Calculated properties

With r2SCAN, we obtain for LiLu2NbO6 (lithium lutetium niobium oxide) in R3 (remark: doubtful) a harmonic average of the effective mass of holes over crystal directions of 2.221 mₑ.
Calculations on intermetallic MnCo2Zn4 in R-3m with PBEsol (remark: without LO-TO splitting) yield a highest-frequency Γ mode without LO–TO splitting of 273 cm-1.
With r2SCAN+D3(BJ), we obtain for C2Br4 in P21/c (at 2 GPa) an electron band mass of 1.26 mₑ.
With r2SCAN, we obtain for Sr2InSbO6 in P21/c an E_form of -2.42 eV/atom.
With r2SCAN, we obtain for intermetallic Ti5Ta in Cm a Ti 3d orbital occupancy per atom of 2.9, an EF-referenced center of mass of the occupied Ti 3d partial DOS of -1.30 eV, a Ta 5d orbital occupancy per atom of 4.2 and an EF-referenced center of mass of the occupied Ta 5d partial DOS of -1.85 eV.
Calculations on electrons as charge carriers in BaBi2F12 (barium bismuth fluoride) in P-1 with r2SCAN + SOC yield a Seebeck coefficient α for a doping density of 1e+18/cm³ at 600 K of -580 μV K⁻¹, a Seebeck coefficient α for a doping density of 1e+19/cm³ at 600 K of -383 μV K⁻¹, a Seebeck coefficient α for a doping density of 1e+20/cm³ at 600 K of -194 μV K⁻¹ and a Seebeck coefficient α for a doping density of 1e+21/cm³ at 600 K of -50 μV K⁻¹.
With r2SCAN, we obtain for Fe5Ir in Cmmm an imaginary part of the dielectric constant due to interband transitions at 0.5 eV of 58, an imaginary part of the dielectric constant due to interband transitions at 0.75 eV of 36, an imaginary part of the dielectric constant due to interband transitions at 1 eV of 33, an imaginary part of the dielectric constant due to interband transitions at 1.25 eV of 28, an imaginary part of the dielectric constant due to interband transitions at 1.5 eV of 25 and an imaginary part of the dielectric constant due to interband transitions at 2 eV of 21.
With r2SCAN, we obtain for Ca3B2S6 in C2/c an average Bader volume per Ca atom of 13.6 Å³, an average Bader volume per B atom of 4.2 Å³ and an average Bader volume per S atom of 29.8 Å³.
Calculations on a magnesium substitutional on copper in chalcopyrite CuInSe2 with HSE06 (remark: further charges may be stable) yield a charge-state transition level (1+/0) referenced to the VBM of 0.85 eV and a charge-state transition level (1+/0) under the CBM of 0.00 eV.
With HSE06, we obtain for CrTi6O12 (chromium titanium oxide) in P-1 a calculated band gap of 1.28 eV.
Calculations on intermetallic Pd6AuBi in Fm-3m with r2SCAN yield an E_form of -0.18 eV/atom.
Calculations on Rb2ZrTe3 (rubidium zirconium telluride) in P21/c with r2SCAN+rVV10 yield an electron m* (∥ c) of 0.23 mₑ, a me* along b of 1.6 mₑ and an effective mass of electrons normal to the (100) plane of 12 mₑ.
With r2SCAN, we obtain for the neutral sulfur vacancy in ZnAlPS in R3m (S-rich conditions) an E_f (unrelaxed) of 4.62 eV and a change in net magnetic moment of 0.0 μ_B.
Calculations on intermetallic Au8ZnGa2 in P-1 with r2SCAN yield a bulk modulus B0 of 124 GPa.
Calculations on Ti3Ni2Si4 (titanium nickel silicide) in C2/m with r2SCAN yield a Fermi-level density of states of 0.44 per eV per atom.
With r2SCAN, we obtain for Ta2Rh2InSb (tantalum rhodium indium antimonide) in I-42d an elastic shear modulus of 72.7 GPa, an elastic modulus of 192 GPa, a Poisson ratio of 0.32, a mass density of 11.5 g/cm^3, a B of 178 GPa and a universal anisotropy of 0.03.
With r2SCAN, we obtain for CoTiO3 (cobalt titanium oxide) in R3c a calculated band gap of 1.24 eV. Experiment gives CoTiO3 (R-3) a band gap of 2.2 eV.
With MACE-MPA-0+D3(BJ) (machine-learned potential), we obtain for BSe in R-3m (-2% biaxial strain in the (0001) plane) (remark: doubtful: it relaxed to a cell whose proportions differ from the given one's by over 8%) an elastic strain energy of 10.81 meV per atom and a mean in-plane stress σ∥ (positive = tensile) of -4.963 GPa.
With r2SCAN, we obtain for Na3Cr3GeSe8 in R-3m a minimum Cr–Se interatomic distance of 2.55 angstrom, a minimum Ge–Se interatomic distance of 2.57 angstrom and a minimum Na–Se interatomic distance of 2.97 angstrom.
Calculations on Ca3ScRhO6 (calcium scandium rhodium oxide) in R-3c with r2SCAN yield an n-type DOS effective mass of 15 mₑ, an effective density of states for electrons at T = 300 K of 1.5e+21 cm^-3, an energy separation to the next conduction band of 0.00 eV, an effective hole mass of 2.2 mₑ, a m*_DOS,h of 2.3 mₑ and a valence band effective density of states Nv at 300 K of 8.9e+19 cm^-3.
With r2SCAN, we obtain for alpha-cristobalite GeO2 in P41212 an energy above hull (E_hull) of 72 meV per atom, a cohesion energy of 4.93 eV/atom and a mass density of 3.94 g/cm^3. As measured, GeO2 (amorphous) has a density of 3.65 g/cm³ (293 K). As measured, GeO2 (rutile, P42/mnm) has a cohesive energy of 340.9 kcal/mol, or 4.928 eV per atom.
With GLLB-SC, we obtain for a freestanding sheet of InSe (indium selenide) an electron band mass of 0.20 mₑ.
Calculations on Be2Zn4S2TeSe3 in C2 with MACE-MPA-0+D3(BJ) (machine-learned potential) yield an average volume per atom of 20.4 A^3/atom.
Calculations on Ca2NbNi3As4 (calcium niobium nickel arsenide) in P-4m2 with r2SCAN yield a Ca-site Vzz of 0.19 ×10²¹ V/m², a η of the EFG at Ca of 0.02, a Ca quadrupolar coupling magnitude of 0.190 MHz, a highest nuclear quadrupole resonance frequency of calcium of 0.041 MHz, a Nb-site Vzz of -1.35 ×10²¹ V/m² and a η of the EFG at Nb of 0.00.